Cd<sub>9</sub>O<sub>2</sub>S<sub>7</sub> (No. 4) / an estimate of the branch point (r2SCAN+rVV10) / charge neutrality level (CNL) measured from the top of the valence band: 1.50 eV
Pb<sub>5</sub>Te<sub>4</sub>Se (No. 139) / an estimate of the branch point (r2SCAN+rVV10) / charge neutrality level (CNL) measured from the top of the valence band: 0.28 eV
AlIn<sub>2</sub>N<sub>3</sub> (No. 36) / an estimate of the branch point (r2SCAN) / charge neutrality level (CNL) measured from the top of the valence band: 1.85 eV